Computed values

Q: What does r2SCAN+rVV10 give for TaBTe in R-3m?
A: The DOS at the Fermi level (SOC included) is 0.15 per eV per atom.

Q: What does r²SCAN give for MgHf5Pd6 in Immm?
A: The DOS at the Fermi level (SOC included) is 0.66 per eV per atom.